Simulation summary

We ran r²SCAN on Ce6Pd6P17 (I-43m) and found that its total magnetic moment per atom is 0.22 μB/atom.
We ran r²SCAN on Sc4NiGe3 (Pmm2) and found that its ρ × λ (worst axis) is 42.0 ×10⁻¹⁶ Ω m².